Al4InPSb4 (space group R3m, #160) was studied in DFT (r2SCAN), where its formation energy equals -0.27 eV per atom.